We ran r2SCAN meta-GGA on EuLiP4O12 in C2/c and found that its phonon entropy at 50 K is 22 J/(mol K), its phonon entropy at 100 K is 76 J/(mol K), its phonon entropy at 200 K is 187 J/(mol K), its phonon entropy at 298 K is 286 J/(mol K), its phonon entropy at 600 K is 520 J/(mol K) and its phonon entropy at 1000 K is 727 J/(mol K).

When CoFe3P4 in Pm is calculated with r2SCAN meta-GGA, the energy above the convex hull is 2 meV per atom, the cohesion energy is 4.50 eV atom⁻¹, the density of states at the Fermi energy is 0.19 per eV per atom, the γ_band is 3.52 mJ/(mol K²) and the density ρ is 6.45 g/cm3.

When Al4CoB2O10 in P21/c is calculated with r2SCAN+U, the phonon entropy at 50 K is 2 J/(mol K), the phonon entropy at 100 K is 20 J/(mol K), the phonon entropy at 200 K is 94 J/(mol K), the phonon entropy at 298 K is 177 J/(mol K), the phonon entropy at 600 K is 396 J/(mol K) and the phonon entropy at 1000 K is 593 J/(mol K).

When NbTiS4 in P2/m is calculated with PBEsol+DMFT, the electronic specific heat coefficient is 6.522 mJ/(mol K²).

When MgYGe in Pnma is calculated with r2SCAN meta-GGA, the energy above the convex hull is 50 meV per atom, the cohesion energy is 3.94 eV atom⁻¹, the density of states at the Fermi energy is 0.45 per eV per atom, the γ_band is 3.18 mJ/(mol K²) and the density ρ is 4.67 g/cm3.

When Ga5As3Te3 in Pmm2 is calculated with a learned potential, harmonic, at constant volume, without any electrons' part, on a structure that the potential relaxed and DFT didn't, the lattice specific heat Cv at 298 K (harmonic phonons, ML potential) is 258 J/(mol K).

We ran r2SCAN meta-GGA on TiSc2N3 in I4/mmm and found that its energy above the convex hull is 22 meV per atom, its cohesion energy is 6.60 eV atom⁻¹, its density of states at the Fermi energy is 0.23 per eV per atom, its γ_band is 3.18 mJ/(mol K²) and its density ρ is 4.67 g/cm3.

When Al3AuHf2 in R-3m is calculated with r2SCAN meta-GGA, the energy above the convex hull is 0.0 meV per atom, the cohesion energy is 5.08 eV atom⁻¹, the density of states at the Fermi energy is 0.44 per eV per atom, the γ_band is 6.24 mJ/(mol K²), the density ρ is 10.19 g/cm3 and the formation energy with SOC is -0.610 eV atom⁻¹.

We ran PBEsol+DMFT on AlRh in P213 (with the lattice vectors of PtAl) and found that its electronic specific heat coefficient is 0.682 mJ/(mol K²).

When the Cu6NiPt5(001) surface in Immm (5.7 Å thick layer) is calculated with PBEsol+DMFT, the electronic specific heat coefficient is 27.83 mJ/(mol K²).

When SnInPtCa in Cmc21 is calculated with r2SCAN meta-GGA, the energy above the convex hull is 0.0 meV per atom, the cohesion energy is 4.17 eV atom⁻¹, the density of states at the Fermi energy is 0.29 per eV per atom, the γ_band is 2.68 mJ/(mol K²), the density ρ is 8.60 g/cm3 and the formation energy with SOC is -0.804 eV atom⁻¹.

We ran r2SCAN meta-GGA on SnPdCu2 in Pmmn and found that its energy above the convex hull is 75 meV per atom, its cohesion energy is 3.96 eV atom⁻¹, its density of states at the Fermi energy is 0.35 per eV per atom, its γ_band is 3.24 mJ/(mol K²), its density ρ is 9.95 g/cm3 and its formation energy with SOC is -0.173 eV atom⁻¹.

When Lu4Sr3O9 in R3 is calculated with r2SCAN meta-GGA, the phonon entropy at 50 K is 37 J/(mol K), the phonon entropy at 100 K is 122 J/(mol K), the phonon entropy at 200 K is 282 J/(mol K), the phonon entropy at 298 K is 406 J/(mol K), the phonon entropy at 600 K is 659 J/(mol K) and the phonon entropy at 1000 K is 858 J/(mol K).

We ran r2SCAN meta-GGA on Zn2CuIr in Pmmn and found that its energy above the convex hull is 25 meV per atom, its cohesion energy is 3.70 eV atom⁻¹, its density of states at the Fermi energy is 0.26 per eV per atom, its γ_band is 2.44 mJ/(mol K²), its density ρ is 12.25 g/cm3 and its formation energy with SOC is -0.195 eV atom⁻¹.

When the GaOsNbMg(110) surface in F-43m (6.6 Å thick layer) is calculated with PBEsol+DMFT, the electronic specific heat coefficient is 10.440 mJ/(mol K²).

When Rh3HfSc2 in Cmmm is calculated with r2SCAN meta-GGA, the energy above the convex hull is 8 meV per atom, the cohesion energy is 6.15 eV atom⁻¹, the density of states at the Fermi energy is 0.70 per eV per atom, the γ_band is 9.90 mJ/(mol K²), the density ρ is 9.48 g/cm3 and the formation energy with SOC is -1.025 eV atom⁻¹.

When Sc6NS5 in C2/m is calculated with r2SCAN meta-GGA, the energy above the convex hull is 52 meV per atom, the cohesion energy is 5.72 eV atom⁻¹, the density of states at the Fermi energy is 0.45 per eV per atom, the γ_band is 12.7 mJ/(mol K²) and the density ρ is 3.68 g/cm3.

We ran r2SCAN meta-GGA on ScFe12 in I4/mmm and found that its energy above the convex hull is 60 meV per atom, its cohesion energy is 4.60 eV atom⁻¹, its density of states at the Fermi energy is 0.48 per eV per atom, its γ_band is 14.7 mJ/(mol K²) and its density ρ is 7.15 g/cm3.

When Au2Y in I4/mmm is calculated with r2SCAN meta-GGA, the heat capacity at 50 K and constant volume is 41.7 J/(mol K), the heat capacity at 100 K and constant volume is 62.1 J/(mol K), the heat capacity at 200 K and constant volume is 71.1 J/(mol K), the heat capacity at 298 K and constant volume is 73.2 J/(mol K), the heat capacity at 600 K and constant volume is 74.4 J/(mol K) and the heat capacity at 1000 K and constant volume is 74.7 J/(mol K).

We ran r2SCAN meta-GGA on Ga4PtRh3Sr2 in P-4m2 and found that its energy above the convex hull is 40 meV per atom, its cohesion energy is 4.47 eV atom⁻¹, its density of states at the Fermi energy is 0.38 per eV per atom, its γ_band is 9.0 mJ/(mol K²), its density ρ is 8.35 g/cm3 and its formation energy with SOC is -0.769 eV atom⁻¹.

We ran r2SCAN meta-GGA on Pd5Sc in P-62m and found that its energy above the convex hull is 19 meV per atom, its cohesion energy is 4.68 eV atom⁻¹, its density of states at the Fermi energy is 0.39 per eV per atom, its γ_band is 5.58 mJ/(mol K²) and its density ρ is 10.31 g/cm3.

In experiments on Ba2Si3O8 (P21/c), the heat capacity is 53.68 cal/(mol K) (298 K). When Ba2Si3O8 in P21 is calculated with r2SCAN meta-GGA, the heat capacity at 50 K and constant volume is 52 J/(mol K), the heat capacity at 100 K and constant volume is 107 J/(mol K), the heat capacity at 200 K and constant volume is 177 J/(mol K), the heat capacity at 298 K and constant volume is 220 J/(mol K), the heat capacity at 600 K and constant volume is 283 J/(mol K) and the heat capacity at 1000 K and constant volume is 308 J/(mol K).

When AuPdCa2 in Fm-3m is calculated with r2SCAN meta-GGA, the energy above the convex hull is 37 meV per atom, the cohesion energy is 3.67 eV atom⁻¹, the density of states at the Fermi energy is 0.51 per eV per atom, the γ_band is 4.80 mJ/(mol K²), the density ρ is 7.06 g/cm3 and the formation energy with SOC is -0.745 eV atom⁻¹.

When Al4CuRh5 in P4/mmm is calculated with r2SCAN meta-GGA, the energy above the convex hull is 26 meV per atom, the cohesion energy is 5.49 eV atom⁻¹, the density of states at the Fermi energy is 0.29 per eV per atom, the γ_band is 6.8 mJ/(mol K²) and the density ρ is 8.70 g/cm3.

We ran r2SCAN+rVV10 on Al2CuAgTe4 in I-4 and found that its heat capacity at 50 K and constant volume is 81.6 J/(mol K), its heat capacity at 100 K and constant volume is 136.0 J/(mol K), its heat capacity at 200 K and constant volume is 176.0 J/(mol K), its heat capacity at 298 K and constant volume is 188.0 J/(mol K), its heat capacity at 600 K and constant volume is 196.8 J/(mol K) and its heat capacity at 1000 K and constant volume is 198.4 J/(mol K).

When U2N2S in P-3m1 is calculated with r2SCAN meta-GGA, the energy above the convex hull is 0.0 meV per atom, the cohesion energy is 6.58 eV atom⁻¹, the density of states at the Fermi energy is 0.81 per eV per atom, the γ_band is 9.50 mJ/(mol K²), the density ρ is 10.49 g/cm3 and the formation energy with SOC is -1.926 eV atom⁻¹.

We ran PBEsol+DMFT on Co2PtGe4 in R-3m and found that its electronic specific heat coefficient is 9.128 mJ/(mol K²).

When MoRh2Pd in Pmmn is calculated with r2SCAN meta-GGA, the energy above the convex hull is 41 meV per atom, the cohesion energy is 5.32 eV atom⁻¹, the density of states at the Fermi energy is 0.72 per eV per atom, the γ_band is 6.76 mJ/(mol K²) and the density ρ is 11.87 g/cm3.

When CuBa2O4 in I4/mmm is calculated with r2SCAN meta-GGA, the energy above the convex hull is 64 meV per atom, the cohesion energy is 4.69 eV atom⁻¹, the density of states at the Fermi energy is 0.34 per eV per atom, the γ_band is 5.53 mJ/(mol K²) and the density ρ is 6.44 g/cm3.

When TiGaCu2S4 in I-4 is calculated with PBEsol+DMFT, the electronic specific heat coefficient is 34.800 mJ/(mol K²).

When BaCu10P4 in C2/m is calculated with r2SCAN meta-GGA, the energy above the convex hull is 28 meV per atom, the cohesion energy is 3.91 eV atom⁻¹, the density of states at the Fermi energy is 0.23 per eV per atom, the γ_band is 8.2 mJ/(mol K²) and the density ρ is 6.96 g/cm3.

We ran r2SCAN+rVV10 on non-crystalline silicon strontium oxide (Si0.92Sr0.08O1.92) (remark: a learned potential made the glass) and found that its vibrational contribution to the entropy at room temperature is 1.79 k_B per atom and its vibrational zero-point energy is 102 meV per atom.